Computed values

According to r²SCAN, orthorhombic Ta<sub>2</sub>ON<sub>2</sub> (Imm2) has a formation enthalpy of -1.79 eV/atom. According to r²SCAN+rVV10, monoclinic RbTl<sub>2</sub>PuCl<sub>8</sub> (P2/m) has a formation enthalpy of -1.68 eV/atom. According to HSE06, tetragonal Fe<sub>6</sub>Ga<sub>2</sub>C (P4/mmm) has a formation enthalpy of 0.01 eV/atom. At the r²SCAN level, orthorhombic Dy<sub>2</sub>Pt<sub>3</sub>Si<sub>5</sub> (Ibam) shows a formation enthalpy of -1.03 eV/atom. According to r²SCAN+D3(BJ), rhombohedral YZnPO (R-3m) has a formation enthalpy of -2.12 eV/atom. According to r²SCAN+rVV10, rhombohedral ordered Cd<sub>0.25</sub>Zn<sub>0.75</sub>Se (R3m) (remark: doubtful: it includes the strain energy of another functional's geometry) has a formation enthalpy of -0.77 eV/atom. At the r²SCAN+rVV10 level, tetragonal CdGaAlSe<sub>4</sub> (I-4) shows a formation enthalpy of -0.84 eV/atom. According to HSE06, tetragonal Zr<sub>3</sub>Ti<sub>2</sub>Zn (P4/mmm) has a formation enthalpy of -0.02 eV/atom. According to r²SCAN+rVV10, trigonal Ru<sub>2</sub>Ir<sub>3</sub>Pt<sub>2</sub>B<sub>5</sub> (P3m1) has a formation enthalpy of -0.21 eV/atom. According to r²SCAN, monoclinic CsGaHP<sub>3</sub>O<sub>10</sub> (C2) has a formation enthalpy of -2.27 eV/atom. At the r²SCAN+rVV10 level, orthorhombic Nb<sub>8</sub>Fe (Fmmm) shows a formation enthalpy of 0.05 eV/atom. According to r²SCAN, tetragonal Nb<sub>2</sub>Pd<sub>9</sub>Al (P4/mmm) has a formation enthalpy of -0.47 eV/atom. According to PBEsol, orthorhombic ScGaAl<sub>2</sub>N<sub>4</sub> (Cmmm) has a formation enthalpy of -1.14 eV/atom. At the r²SCAN level, tetragonal LaYPd<sub>5</sub>Ga<sub>2</sub> (P4/mmm) shows a formation enthalpy of -0.82 eV/atom. At the r²SCAN+rVV10 level, monoclinic C<sub>13</sub>H<sub>16</sub>S<sub>5</sub> (P2<sub>1</sub>) shows a formation enthalpy of 0.00 eV/atom. According to r²SCAN, rhombohedral Ca<sub>3</sub>Pd<sub>8</sub>Bi (R3m) has a formation enthalpy of -0.58 eV/atom. According to WC, orthorhombic PbGeSi<sub>2</sub>O<sub>8</sub> (Immm) has a formation enthalpy of -1.80 eV/atom. According to HSE06, AgZn2Ga (R3m) has a formation enthalpy of 0.00 eV/atom. According to WC, trigonal ordered W<sub>0.5</sub>Mo<sub>0.5</sub>Al<sub>5</sub> (P312) has a formation enthalpy of -0.20 eV/atom. According to r²SCAN, cubic LaIn<sub>3</sub> (Pm-3m) has a formation enthalpy of -0.59 eV/atom. When LaIn3 (Pm-3m) is measured, the formation enthalpy is -49.94 kcal/mol (AuCu3 type, 298 K, DTA). According to r²SCAN+rVV10, tetragonal MgGeBi<sub>2</sub> (I-42d) has a formation enthalpy of 0.07 eV/atom. At the r²SCANh level, triclinic BaPd(IO<sub>3</sub>)<sub>4</sub> (P1) shows a formation enthalpy of -0.70 eV/atom. At the r²SCAN level, HfZrN2 (Pmmn) shows a formation enthalpy of -1.89 eV/atom. According to r²SCAN, tetragonal La<sub>2</sub>Rh<sub>3</sub>IrGe<sub>4</sub> (P-4m2) has a formation enthalpy of -0.92 eV/atom. According to revPBE, trigonal SrCd<sub>2</sub>Sb<sub>2</sub> (P-3m1) has a formation enthalpy of -0.52 eV/atom. According to r²SCAN+U, trigonal Fe<sub>2</sub>Sc<sub>4</sub>O<sub>9</sub> (P-3c1) has a formation enthalpy of -3.14 eV/atom. At the r²SCAN level, cubic K<sub>3</sub>Zn<sub>4</sub>F<sub>12</sub> (Im-3m) shows a formation enthalpy of -2.66 eV/atom. According to B3LYP, tetragonal Rh<sub>2</sub>WO<sub>6</sub> (P4<sub>2</sub>/mnm) has a formation enthalpy of -1.59 eV/atom. At the HSE06 level, half-Heusler TaIrSn shows a formation enthalpy of -0.72 eV/atom. According to r²SCAN, Sr2Ni3O5 (Cmmm) has a formation enthalpy of -1.82 eV/atom. At the rev-vdW-DF2 level, monoclinic Al<sub>3</sub>BAs<sub>2</sub>P<sub>2</sub> (Cm) shows a formation enthalpy of -0.36 eV/atom. At the r²SCAN level, tetragonal BaZn<sub>3</sub>Al (I4mm) shows a formation enthalpy of -0.21 eV/atom.